| formula | symmetry | functional | electrical resistivity of a square nanowire 8 nm wide at 300 K [μΩ·cm] |
|---|---|---|---|
| Ni6Zn5Al | P2/m, No. 10 | PBEsol | 14.8 |